Calculated properties

KZrNO₅ (C2/c) | r²SCAN | average nearest-neighbor distance at the 4-coordinate N site: 1.386 Å